According to r2SCAN, LaMgCu10 (space group Pmmm) has a magnitude of the Mg quadrupole coupling constant of 7.92 MHz and a highest pure quadrupole resonance frequency of magnesium of 2.37 MHz.
According to r2SCAN, MgNiAl9 (space group P63/mmc) has a magnitude of the Ni quadrupole coupling constant of 2.70 MHz and a highest pure quadrupole resonance frequency of nickel of 1.35 MHz.
At the r2SCAN level, Ca2HfNbN4 (space group P2/m) shows a magnitude of the Nb quadrupole coupling constant of 16.3 MHz and a highest pure quadrupole resonance frequency of niobium of 2.56 MHz.
At the r2SCAN level, CuAl (space group P-6m2) shows a magnitude of the Al quadrupole coupling constant of 4.09 MHz and a highest pure quadrupole resonance frequency of aluminum of 1.23 MHz.
At the r2SCAN level, NbRu2Pd (space group P4/mmm) shows a magnitude of the Ru quadrupole coupling constant of 17.7 MHz, a highest pure quadrupole resonance frequency of ruthenium of 5.19 MHz, an EFG tensor eigenvalue Vzz for Pd of -1.56 ×10²¹ V/m², an asymmetry parameter η of the Pd EFG tensor of 0.00, a magnitude of the Pd quadrupole coupling constant of 25.0 MHz and a highest pure quadrupole resonance frequency of palladium of 7.49 MHz.
According to r2SCAN, SrGaSnH (space group P3m1) has a magnitude of the Ga quadrupole coupling constant of 15.2 MHz, a highest pure quadrupole resonance frequency of gallium of 7.60 MHz, an EFG tensor eigenvalue Vzz for Sn of -12.9 ×10²¹ V/m², an asymmetry parameter η of the Sn EFG tensor of 0.00, an EFG tensor eigenvalue Vzz for H of 0.44 ×10²¹ V/m² and an asymmetry parameter η of the H EFG tensor of 0.00.
According to r2SCAN, MgZrZnGa (space group Pmmm) has a magnitude of the Zr quadrupole coupling constant of 13.3 MHz, a highest pure quadrupole resonance frequency of zirconium of 3.83 MHz, an EFG tensor eigenvalue Vzz for Zn of 5.24 ×10²¹ V/m², an asymmetry parameter η of the Zn EFG tensor of 0.63, a magnitude of the Zn quadrupole coupling constant of 15.5 MHz and a highest pure quadrupole resonance frequency of zinc of 4.35 MHz.
At the r2SCAN+rVV10 level, CsTlMgBr6 (space group P312) shows a magnitude of the Br quadrupole coupling constant of 181 MHz and a highest pure quadrupole resonance frequency of bromine of 98.1 MHz.
At the r2SCAN level, Ca2NiCu2 (space group Immm) shows a magnitude of the Ni quadrupole coupling constant of 8.96 MHz, a highest pure quadrupole resonance frequency of nickel of 4.50 MHz, an EFG tensor eigenvalue Vzz for Cu of 5.07 ×10²¹ V/m², an asymmetry parameter η of the Cu EFG tensor of 0.32, a magnitude of the Cu quadrupole coupling constant of 27.0 MHz and a highest pure quadrupole resonance frequency of copper of 13.7 MHz.
At the r2SCAN level, CaN2 (space group C2/c) shows a magnitude of the N quadrupole coupling constant of 0.440 MHz and a highest pure quadrupole resonance frequency of nitrogen of 0.359 MHz.
According to r2SCAN, BaBi2Ta2O9 (space group Cmc21) has a magnitude of the Bi quadrupole coupling constant of 550 MHz, a highest pure quadrupole resonance frequency of bismuth of 90.8 MHz, an EFG tensor eigenvalue Vzz for Ta of -7.94 ×10²¹ V/m², an asymmetry parameter η of the Ta EFG tensor of 0.74, a magnitude of the Ta quadrupole coupling constant of 609 MHz and a highest pure quadrupole resonance frequency of tantalum of 123 MHz.
At the r2SCAN level, Ca2Pd2Al3 (space group C2/m) shows a magnitude of the Pd quadrupole coupling constant of 144 MHz and a highest pure quadrupole resonance frequency of palladium of 40.4 MHz.
According to r2SCAN, LaIrAl4Si2 (space group P4/mmm) has a magnitude of the Al quadrupole coupling constant of 12.6 MHz, a highest pure quadrupole resonance frequency of aluminum of 3.39 MHz and an asymmetry parameter η of the Si EFG tensor of 0.00.
At the r2SCAN+U level, NaNi2CoO6 (space group C2/m) shows a magnitude of the Ni quadrupole coupling constant of 4.20 MHz, a highest pure quadrupole resonance frequency of nickel of 2.17 MHz, an EFG tensor eigenvalue Vzz for Co of 1.99 ×10²¹ V/m², an asymmetry parameter η of the Co EFG tensor of 0.47, a magnitude of the Co quadrupole coupling constant of 20.2 MHz and a highest pure quadrupole resonance frequency of cobalt of 4.23 MHz.
According to r2SCAN+rVV10, Rb2NaGeBr5 (space group Cmc21) has a magnitude of the Ge quadrupole coupling constant of 16.5 MHz and a highest pure quadrupole resonance frequency of germanium of 2.66 MHz.
According to r2SCAN, BaSrNi2 (space group Amm2) has a magnitude of the Sr quadrupole coupling constant of 37.1 MHz and a highest pure quadrupole resonance frequency of strontium of 6.15 MHz.
According to r2SCAN, RbBe2PH2 (space group Cmcm) has a magnitude of the H quadrupole coupling constant of 0.046 MHz and a highest pure quadrupole resonance frequency of hydrogen of 0.039 MHz.
According to r2SCAN, CuMoC2O4NH5 (space group P-1) has a magnitude of the Cu quadrupole coupling constant of 70.9 MHz, a highest pure quadrupole resonance frequency of copper of 35.9 MHz, an EFG tensor eigenvalue Vzz for Mo of 6.73 ×10²¹ V/m², an asymmetry parameter η of the Mo EFG tensor of 0.12, a magnitude of the Mo quadrupole coupling constant of 3.58 MHz and a highest pure quadrupole resonance frequency of molybdenum of 1.07 MHz.
According to r2SCAN, ScZrNi2Sb2 (space group I-42d) has a magnitude of the Zr quadrupole coupling constant of 0.772 MHz, a highest pure quadrupole resonance frequency of zirconium of 0.232 MHz, an EFG tensor eigenvalue Vzz for Ni of 1.01 ×10²¹ V/m², an asymmetry parameter η of the Ni EFG tensor of 0.98, a magnitude of the Ni quadrupole coupling constant of 3.95 MHz and a highest pure quadrupole resonance frequency of nickel of 2.27 MHz.
According to r2SCAN+rVV10, CsRb2IrCl6 (space group Pmmn) has a magnitude of the Rb quadrupole coupling constant of 9.80 MHz and a highest pure quadrupole resonance frequency of rubidium of 5.06 MHz.
According to r2SCAN, Zr2MnGa (space group P4/mmm) has a magnitude of the Mn quadrupole coupling constant of 10.3 MHz, a highest pure quadrupole resonance frequency of manganese of 3.10 MHz, an EFG tensor eigenvalue Vzz for Ga of -7.06 ×10²¹ V/m², an asymmetry parameter η of the Ga EFG tensor of 0.00, a magnitude of the Ga quadrupole coupling constant of 29.2 MHz and a highest pure quadrupole resonance frequency of gallium of 14.6 MHz.
According to r2SCAN+rVV10, CsLi2TeCl (space group I4mm) has a magnitude of the Cl quadrupole coupling constant of 6.40 MHz and a highest pure quadrupole resonance frequency of chlorine of 3.20 MHz.
At the r2SCAN level, SrPd3Ga2 (space group P6/mmm) shows a magnitude of the Pd quadrupole coupling constant of 90.2 MHz, a highest pure quadrupole resonance frequency of palladium of 25.7 MHz, an EFG tensor eigenvalue Vzz for Ga of -7.50 ×10²¹ V/m², an asymmetry parameter η of the Ga EFG tensor of 0.00, a magnitude of the Ga quadrupole coupling constant of 31.0 MHz and a highest pure quadrupole resonance frequency of gallium of 15.5 MHz.
At the r2SCAN+rVV10 level, Rb2(OH)I (space group P21/m) shows a magnitude of the H quadrupole coupling constant of 0.315 MHz, a highest pure quadrupole resonance frequency of hydrogen of 0.236 MHz, an EFG tensor eigenvalue Vzz for I of -6.05 ×10²¹ V/m², an asymmetry parameter η of the I EFG tensor of 0.12, a magnitude of the I quadrupole coupling constant of 101 MHz and a highest pure quadrupole resonance frequency of iodine of 30.1 MHz.
At the r2SCAN+rVV10 level, Rb2Na3CuAs2 (space group P63/mmc) shows a magnitude of the Cu quadrupole coupling constant of 46.4 MHz, a highest pure quadrupole resonance frequency of copper of 23.2 MHz, an EFG tensor eigenvalue Vzz for As of -1.51 ×10²¹ V/m², an asymmetry parameter η of the As EFG tensor of 0.00, a magnitude of the As quadrupole coupling constant of 11.4 MHz and a highest pure quadrupole resonance frequency of arsenic of 5.68 MHz.
At the r2SCAN level, Ti2MoRu (space group P4/mmm) shows a magnitude of the Mo quadrupole coupling constant of 1.26 MHz, a highest pure quadrupole resonance frequency of molybdenum of 0.377 MHz, an EFG tensor eigenvalue Vzz for Ru of -2.73 ×10²¹ V/m², an asymmetry parameter η of the Ru EFG tensor of 0.00, a magnitude of the Ru quadrupole coupling constant of 30.4 MHz and a highest pure quadrupole resonance frequency of ruthenium of 9.12 MHz.
At the r2SCAN+rVV10 level, CsLiReBr6 (space group P-31c) shows a magnitude of the Li quadrupole coupling constant of 0.011 MHz, a highest pure quadrupole resonance frequency of lithium of 0.005 MHz, an EFG tensor eigenvalue Vzz for Re of 0.20 ×10²¹ V/m², an asymmetry parameter η of the Re EFG tensor of 0.65, a magnitude of the Re quadrupole coupling constant of 9.54 MHz and a highest pure quadrupole resonance frequency of rhenium of 2.67 MHz.
According to r2SCAN, SrCaPb (space group Pnma) has a magnitude of the Ca quadrupole coupling constant of 0.721 MHz, a highest pure quadrupole resonance frequency of calcium of 0.152 MHz, an EFG tensor eigenvalue Vzz for Pb of -5.06 ×10²¹ V/m² and an asymmetry parameter η of the Pb EFG tensor of 0.92.
According to r2SCAN, Ca2RuIr3Si4 (space group P-4m2) has a magnitude of the Ru quadrupole coupling constant of 113 MHz and a highest pure quadrupole resonance frequency of ruthenium of 33.8 MHz.
According to r2SCAN, Pt3Ga2Sb (space group Cmcm) has a magnitude of the Sb quadrupole coupling constant of 46.2 MHz and a highest pure quadrupole resonance frequency of antimony of 12.5 MHz.
At the r2SCAN level, Ni2RuPd (space group P4/mmm) shows a magnitude of the Ru quadrupole coupling constant of 4.42 MHz, a highest pure quadrupole resonance frequency of ruthenium of 1.33 MHz, an EFG tensor eigenvalue Vzz for Pd of 1.74 ×10²¹ V/m², an asymmetry parameter η of the Pd EFG tensor of 0.00, a magnitude of the Pd quadrupole coupling constant of 27.8 MHz and a highest pure quadrupole resonance frequency of palladium of 8.33 MHz.
According to r2SCAN, RbBiMo2O8 (space group P21/c) has a magnitude of the Bi quadrupole coupling constant of 90.2 MHz and a highest pure quadrupole resonance frequency of bismuth of 13.8 MHz.